Calculated properties

Pt$_{8}$V (space group No. 139), compare: elements by LDA → theoretical Kohn–Sham gap in the local-density approximation (LDA) 0.00 eV